DFT results

## tetragonal Ag<sub>2</sub>BeSiTe<sub>4</sub> (I-4), p-type conduction
r²SCAN + spin-orbit coupling results
Seebeck coefficient at 900 K (doping 1e+18 per cm³): 609 μV/K
Seebeck coefficient at 900 K (doping 1e+19 per cm³): 420 μV/K
Seebeck coefficient at 900 K (doping 1e+20 per cm³): 242 μV/K
Seebeck coefficient at 900 K (doping 1e+21 per cm³): 107 μV/K

## austinite (calcium zinc arsenate hydroxide), CB electrons
r²SCAN + spin-orbit coupling results
Seebeck coefficient at 900 K (doping 1e+18 per cm³): -528 μV/K
Seebeck coefficient at 900 K (doping 1e+19 per cm³): -331 μV/K
Seebeck coefficient at 900 K (doping 1e+20 per cm³): -151 μV/K

## MgGaAlTeSe3 (P1), electrons
HSE06 + spin-orbit coupling results
Seebeck coefficient at 900 K (doping 1e+18 per cm³): -550 μV/K
Seebeck coefficient at 900 K (doping 1e+19 per cm³): -357 μV/K
Seebeck coefficient at 900 K (doping 1e+20 per cm³): -196 μV/K
Seebeck coefficient at 900 K (doping 1e+21 per cm³): -89 μV/K

## matlockite-type strontium fluorochloride, CB electrons
HSE06 + spin-orbit coupling results
Seebeck coefficient at 900 K (doping 1e+18 per cm³): -569 μV/K
Seebeck coefficient at 900 K (doping 1e+19 per cm³): -372 μV/K
Seebeck coefficient at 900 K (doping 1e+20 per cm³): -189 μV/K

## monoclinic AsS<sub>2</sub> (P2<sub>1</sub>), p-type conduction
HSE06 + spin-orbit coupling results
Seebeck coefficient at 900 K (doping 1e+18 per cm³): 676 μV/K
Seebeck coefficient at 900 K (doping 1e+19 per cm³): 478 μV/K
Seebeck coefficient at 900 K (doping 1e+20 per cm³): 283 μV/K
Seebeck coefficient at 900 K (doping 1e+21 per cm³): 110 μV/K

## monoclinic ZnAl<sub>4</sub>O<sub>7</sub> (C2/c), CB electrons
HSE06 + spin-orbit coupling results
Seebeck coefficient at 900 K (doping 1e+18 per cm³): -522 μV/K
Seebeck coefficient at 900 K (doping 1e+19 per cm³): -326 μV/K
Seebeck coefficient at 900 K (doping 1e+20 per cm³): -147 μV/K

## trigonal BaAgInF<sub>6</sub> (P312), p-type conduction
r²SCAN + spin-orbit coupling results
remark: The holes are so heavy that they may hop rather than move in bands, which the calculation assumes
Seebeck coefficient at 900 K (doping 1e+18 per cm³): 871 μV/K
Seebeck coefficient at 900 K (doping 1e+19 per cm³): 672 μV/K
Seebeck coefficient at 900 K (doping 1e+20 per cm³): 474 μV/K
Seebeck coefficient at 900 K (doping 1e+21 per cm³): 272 μV/K

## tetragonal AgIn<sub>3</sub>P<sub>2</sub>Te<sub>2</sub> (P-4m2), CB electrons
r²SCAN + spin-orbit coupling results
remark: The undoped crystal's own electrons and holes change the coefficient by 10 μV/K or more up to 10¹⁸ per cm³ at 600 K and up to 10¹⁹ at 900 K, and the second set's often at heavier doping and lower temperature too. Those values hang on the gap, and on giving electrons and holes the same relaxation time. r2SCAN usually makes a gap too narrow. HSE06 gives these bands a gap of 0.60 eV
Seebeck coefficient at 900 K (doping 1e+18 per cm³): -123 μV/K
Seebeck coefficient at 900 K (doping 1e+19 per cm³): -140 μV/K
Seebeck coefficient at 900 K (doping 1e+20 per cm³): -111 μV/K

## trigonal potassium sulfite (K<sub>2</sub>SO<sub>3</sub>) (P-3m1), CB electrons
r²SCAN + spin-orbit coupling results
Seebeck coefficient at 900 K (doping 1e+18 per cm³): -790 μV/K
Seebeck coefficient at 900 K (doping 1e+19 per cm³): -592 μV/K
Seebeck coefficient at 900 K (doping 1e+20 per cm³): -394 μV/K
Seebeck coefficient at 900 K (doping 1e+21 per cm³): -197 μV/K